According to GGA-PBEsol, monoclinic copper aluminum indium sulfide Cu2AlInS4 (C2, monoclinic) has a unit cell volume of 310.1 Å³ and a number of formula units Z of 2. According to revTPSS, tetragonal yttrium nickel germanide YNi2Ge2 (I4/mmm, tetragonal) has a cell volume of 156.9 Å³, a number of formula units Z of 2 and a volume per atom of 15.69 Å³. According to HSE06 hybrid DFT, Hf5ZrSe3 (R3) has a volume of the conventional unit cell (hexagonal axes, Z = 3) of 568.8 Å³ and a volume per atom of 21.07 Å³. According to r2SCAN meta-GGA, monoclinic iron manganese germanide Fe2MnGe (P21/m, monoclinic) has a unit cell volume of 102.4 Å³, a number of atoms in the cell of 8 and a volume per atom of 12.80 Å³. At the N12 level, trigonal Br1 I2 Rb3 (P-3m1, trigonal) shows a cell volume of 287.6 Å³ and a number of atoms in the cell of 6. According to r²SCAN+rVV10, rock salt tin selenide has a cell volume V (Z = 4) of 214.6 Å³. According to r²SCAN+rVV10, C20H15AuN2Sn (C2/c) has a unit cell volume (Z = 4) of 1789 Å³ and a volume per atom of 11.47 Å³. At the GGA-PBEsol level, Mn2TaNbO8 (P2) shows a conventional cell volume of 128.6 Å³ and a number of formula units Z of 1. According to BEEF-vdW, orthorhombic Cd1 Cs2 Ge3 Se8 (P212121, orthorhombic) has a cell volume V of 1992 Å³, a number of atoms in the cell of 56 and a volume per atom of 35.57 Å³. At the TM level, Nb3Co2NiSi3 (P3m1) shows a unit cell volume (9 atoms) of 134.2 Å³. According to SevenNet-0+D3(BJ) (machine-learned potential), cubic inverse perovskite Ca3SiO has a unit cell volume of 100.9 Å³, a number of atoms in the cell of 5 and a volume per atom of 20.19 Å³. According to r2SCAN meta-GGA, rhombohedral niobium vanadium carbide NbV2C2 (R-3m, rhombohedral) has a unit cell volume (hexagonal axes) of 166.8 Å³ and a number of formula units Z of 3. At the GGA-PBE level, LuGaSn (Imma) shows a unit cell volume (12 atoms) of 278.8 Å³. At the HSE06 hybrid DFT level, tetragonal barium lanthanum cobalt selenide BaLaCoSe4 (I4mm, tetragonal) shows a unit cell volume of 362.4 Å³ and a number of formula units Z of 2. According to rev-vdW-DF2, hexagonal F1 P1 W1 (P-6m2, hexagonal) has a unit cell volume (Z = 2) of 89.84 Å³. According to r²SCAN+rVV10, orthorhombic cesium cerium palladium telluride CsCePdTe3 (Cmcm, orthorhombic) has a unit cell volume of 830.2 Å³, a number of atoms in the cell of 24 and a volume per atom of 34.59 Å³. At the optB88-vdW level, hexagonal barium calcium arsenide BaCaAs2 (P-6m2, hexagonal) shows a cell volume V of 128.2 Å³ and a number of formula units Z of 1. According to GGA-PBEsol, cubic intermetallic FeCo2Pb (Fm-3m, cubic) has a conventional cell volume of 217.6 Å³ and a number of atoms in the cell of 16. At the r2SCAN meta-GGA level, tetragonal cesium magnesium niobium telluride Cs2MgNbTe4 (I-42m, tetragonal) shows a cell volume V of 638.4 Å³, a number of atoms in the cell of 16 and a volume per atom of 39.90 Å³. At the PET-OMat-S (machine-learned potential) level, tetragonal intermetallic NbPd (P4/nmm, tetragonal) shows a unit cell volume of 67.49 Å³, a number of formula units Z of 2 and a volume per atom of 16.87 Å³. At the SevenNet-0 (machine-learned potential) level, Bi2WO6 (Aea2) shows a unit cell volume (36 atoms) of 522.5 Å³. At the BEEF-vdW level, Na3LiSe2 (P-4m2) shows a unit cell volume (6 atoms) of 149.9 Å³. At the PET-MAD-S 1.6 (machine-learned potential) level, rhombohedral thallium hexafluoroarsenate (R-3, rhombohedral) shows a volume of the conventional unit cell (hexagonal axes, Z = 3) of 365.4 Å³. According to r2SCAN meta-GGA, tetragonal copper gallium oxide CuGa3O5 (P4/nmm, tetragonal) has a unit cell volume (Z = 2) of 200.9 Å³. According to revTPSS, tetragonal intermetallic CoCuAl (I4mm, tetragonal) has a cell volume (Z = 2) of 68.87 Å³ and a volume per atom of 11.48 Å³. According to r²SCAN+rVV10, trigonal Bi2 Cl3 Cs3 I6 (P-3m1, trigonal) has a cell volume of 583.2 Å³ and a number of atoms in the cell of 14. According to r²SCAN+rVV10, tetragonal Be1 Ge1 Sb2 (I-42d, tetragonal) has a unit-cell volume (Z = 4) of 402.4 Å³. At the r2SCAN meta-GGA level, monoclinic intermetallic Pd4Cu3In2 (C2/m, monoclinic) shows a volume of the unit cell (Z = 2) of 268.5 Å³. According to r2SCAN meta-GGA, tetragonal Ag1 Cu2 P1 S4 (I-42m, tetragonal) has a cell volume V of 294.7 Å³ and a number of atoms in the cell of 16. At the optPBE-vdW level, Sr3Ag2Zn2P4 (P-3m1) shows a volume of the conventional unit cell of 251.6 Å³ and a number of formula units Z of 1. According to GGA-PBEsol, orthorhombic calcium magnesium telluride Ca2MgTe3 (Immm, orthorhombic) has a unit cell volume of 353.5 Å³ and a number of formula units Z of 2. According to rMS-RPBEl, orthorhombic intermetallic TiNiAl4 (Amm2, orthorhombic) has a conventional cell volume of 176.9 Å³ and a number of atoms in the cell of 12.